Ba4Fe2WMoO12 (space group C2) by r²SCAN+U → root mean square displacement (RMSD) of O along the crystallographic a axis at 298 K 0.088 Å, root-mean-square displacement of oxygen atoms along b at 298 K 0.087 Å, 298 K rms displacement ⟨u_c²⟩^(1/2) of oxygen atoms 0.087 Å